First-principles data

Crystal, Space group, Functional, Remark, Result
trigonal GaLiPd, "P3̄m1, no. 164", r2SCAN, -, net moment per formula unit 0.00 μB
orthorhombic CoPdRhV, "Pmmm, no. 47", PBEsol, doubtful; another spin order may be lower, total magnetic moment 0.73 μB/formula unit
VPtSi, F-43m, PBE, another spin order may be lower, magnetic moment 1.00 μB per formula unit
ScHfPd6, P4/mmm, r2SCAN, -, net moment 0.00 μB/formula unit
TiTaO4, Cmmm, PBE, -, total magnetic moment per formula unit 0.57 μ_B
AgCuAl2S4, I-42m, r²SCANh, -, net moment per formula unit 0.00 μB
monoclinic C₄CrNbTa₂V₂, "Pm, no. 6", AM05, -, total magnetic moment per formula unit 0.00 μB
cubic CrO₆Sr₂V, "Fm3̄m, no. 225", r²SCAN+U, -, magnetic moment 0.00 μB/formula unit
rhombohedral Ca₂ISb, "R3̄m, no. 166", r2SCAN, -, net magnetic moment 0.00 μB per formula unit
triclinic Ga₂O₅Si, "P1̄, no. 2", r²SCAN+rVV10, -, total magnetic moment 0.00 μB per formula unit
cubic AcRaS₂, "Fd3̄m, no. 227", r2SCAN, -, magnetic moment per formula unit 0.00 μB
rhombohedral CsNaO₃Sn₂, "R32, no. 155", r2SCAN, -, magnetic moment per formula unit 0.00 μB
trigonal C₃LuO₆Ti₆, "P3̄1m, no. 162", r2SCAN, -, magnetic moment 0.00 μB/formula unit
monoclinic Cl₁₅Li₃₁MnO₈Se, "Pm, no. 6", r2SCAN, -, total spin moment 0.00 μB/formula unit
tetragonal MnPt₉Zr₂, "P4/mmm, no. 123", HISS, another spin order may be lower, net moment 6.10 μB/formula unit
tetragonal Ag₂BGaS₄, "I4̄, no. 82", r²SCANh, -, net moment 0.00 μB/formula unit
orthorhombic Co₂FeMnNi, "Fmm2, no. 42", PBEsol, another spin order may be lower, net moment per formula unit 7.30 μB
rhombohedral C₄CrTi₃, "R3̄m, no. 166", SCAN+rVV10, other calculations of this phase find no net moment, net magnetisation 1.54 μB per formula unit
monoclinic CaRuY₃, "C2/m, no. 12", r2SCAN, -, net moment 0.8 μB/formula unit
orthorhombic CuLi₂O₄V, "Pna2₁, no. 33", r²SCANh, -, magnetic moment 0.00 μB/formula unit
orthorhombic CoCuTa, "Cmcm, no. 63", PBE, another spin order may be lower, magnetic moment 0.60 μB per formula unit
rhombohedral AsTeTh₂, "R3̄m, no. 166", r²SCAN+rVV10, -, magnetic moment per formula unit 0.00 μB
trigonal As₂MgO₆, "P3̄1m, no. 162", r²SCAN+U, -, total magnetic moment 0.00 μB per formula unit
orthorhombic CaGe₃Ni₅, "Cmcm, no. 63", r2SCAN, -, net magnetic moment 0.00 μB/formula unit